At the GGA-PBEsol level, W4Ni3 (space group No. 191) shows a unit cell volume (Z = 1) of 92.94 Å³.
At the r²SCAN level, TaNb2 (space group No. 227) shows a unit cell volume (Z = 8) of 444.0 Å³ and a volume per atom of 18.50 Å³.
According to PET-OMAD-S (machine-learned potential), beta-calcium has a unit cell volume (2 atoms) of 80.10 Å³ and a volume per atom of 40.05 Å³.
At the r²SCAN level, Er3RhZn2 (space group No. 164) shows a unit cell volume (Z = 1) of 123.5 Å³ and a volume per atom of 20.58 Å³.